First-principles data

CaCd2Sb2(0001) covered by LaOBr(001) / r2SCAN+rVV10 / interfacial work of separation 0.29 J m-2 / d_min (film–substrate) 3.08 Å / interfacial dipole -0.48 eV
BaWO4(001) covered by BeTe(100) / r2SCAN+rVV10 / interfacial work of separation 1.21 J m-2 / d_min (film–substrate) 1.65 Å / interfacial dipole 2.50 eV
F-43m TiPtGe(100) on P63/mmc YCuO2(11-22) / r2SCAN+rVV10 / interfacial work of separation 2.40 J m-2 / d_min (film–substrate) 1.82 Å / interfacial dipole 1.06 eV
F-43m InAs(110) on Ia-3 Dy2O3(110) / r2SCAN+rVV10 / interfacial work of separation 0.67 J m-2 / d_min (film–substrate) 2.18 Å / interfacial dipole 1.70 eV
TiN(001)/MgAl2O4(001) interface / r2SCAN+rVV10 (remark: this method failed a lab check: a work of adhesion's change between two substrates) / interfacial work of separation 2.38 J m-2 / work of adhesion (capped at twice the metal surface energy) 2.38 J m-2
InP(110) covered by KYS2(10-14) / r2SCAN+rVV10 / interfacial work of separation 0.640 J m-2 / d_min (film–substrate) 2.67 Å / interfacial dipole -1.51 eV
Ni(001) on YF3(111) (β-YF3 structure) / r2SCAN+rVV10 (remark: this method failed a lab check: a work of adhesion's change between two substrates) / interfacial work of separation 0.84 J m-2 / work of adhesion (capped at twice the metal surface energy) 0.84 J m-2 / contact angle 135 °
MoO3(100) covered by Bi2Se3O10(100) / r2SCAN+rVV10 / interfacial work of separation 0.279 J m-2 / d_min (film–substrate) 2.79 Å / interfacial dipole 0.0177 eV
Fm-3m Ni(111) on P-3m1 Ag2BaS2(0001) / r2SCAN+rVV10 (remark: this method failed a lab check: work of separation) / interfacial work of separation 1.48 J m-2
TlCl(110) covered by KF(100), coincidence cell 2 / r2SCAN+rVV10 / interfacial work of separation 0.370 J m-2 / d_min (film–substrate) 2.85 Å / interfacial dipole -0.943 eV
VFeSb(100) covered by t-HfO2(001) / r2SCAN+rVV10 / interfacial work of separation 1.34 J m-2 / d_min (film–substrate) 1.86 Å / interfacial dipole 0.491 eV
AlInN2(100) [wurtzite (11-20)] covered by MoP2(010) / r2SCAN+rVV10 (remark: this method failed a lab check: work of separation) / interfacial work of separation 1.87 J m-2
Ho2O2Se(0001) covered by BaMoO3(111) / r2SCAN+rVV10 (remark: this method failed a lab check: work of separation) / interfacial work of separation 1.32 J m-2
InOF(100) covered by ThTe(110) / r2SCAN+rVV10 (remark: this method failed a lab check: work of separation) / interfacial work of separation 2.74 J m-2
Sc2O3(110) covered by Bi(01-12) / r2SCAN+rVV10 (remark: this method failed a lab check: work of separation) / interfacial work of separation 0.511 J m-2
Fd-3m MgSc2S4(100) on P41212 TeO2(100) / r2SCAN+rVV10 / interfacial work of separation 1.18 J m-2 / d_min (film–substrate) 1.96 Å / interfacial dipole 1.58 eV
ZnO(11-20) covered by ScAl3N4(010) [wurtzite (11-20)] / r2SCAN+rVV10 / interfacial work of separation 3.71 J m-2 / d_min (film–substrate) 1.84 Å / interfacial dipole -0.83 eV
P-3m1 SrMg2N2(0001) on P63/mmc WSe2(0001) / r2SCAN+rVV10 / interfacial work of separation 0.462 J m-2 / d_min (film–substrate) 2.89 Å / interfacial dipole -0.457 eV
GaSe(0001) (P6_3/mmc) covered by SrIn2O4(001), coincidence cell 2 / r2SCAN+rVV10 / interfacial work of separation 0.442 J m-2 / d_min (film–substrate) 3.01 Å / interfacial dipole 0.0707 eV
Cu3TaS4(110) covered by La2Zr2O7(110) / r2SCAN+rVV10 / interfacial work of separation 0.78 J m-2 / d_min (film–substrate) 1.88 Å / interfacial dipole -0.81 eV
Ru(0001)/HfN(001) interface / r2SCAN+rVV10 / interfacial work of separation 3.87 J m-2 / work of adhesion (capped at twice the metal surface energy) 3.87 J m-2 / contact angle 78.8 ° / separation between the metal and substrate slabs 2.33 Å
FeNi3(100) covered by Nb2Se(001) / r2SCAN+rVV10 / interfacial work of separation 2.33 J m-2 / d_min (film–substrate) 2.40 Å / ΔΦ (Nb2Se relative to FeNi3) -1.13 eV
Cmcm CaAg(010) on R-3m Bi(0001) / r2SCAN+rVV10 / interfacial work of separation 1.05 J m-2 / d_min (film–substrate) 2.85 Å / ΔΦ (CaAg relative to Bi) -1.25 eV
P-3m1 Sb2Te(0001) on Pnma TiSi(001) / r2SCAN+rVV10 / interfacial work of separation 0.985 J m-2 / d_min (film–substrate) 2.71 Å / ΔΦ (Sb2Te relative to TiSi) 0.257 eV